Simulation summary

YMg2S3 in C2/m; r2SCAN; magnetic moment 0.00 μB/formula unit
tetragonal Zr2Zn2Al in P4/mbm, no. 127; r2SCAN; net moment per formula unit 0.00 μB
cubic Ba2SrIrO6 in Fm-3m, no. 225; PBEsol (remark: doubtful: a missing or small moment may come from starting with too little spin, or none); magnetic moment 0.00 μB per formula unit
orthorhombic Sc3Ge7 in Cmmm, no. 65; r2SCAN; net magnetisation 0.00 μB per formula unit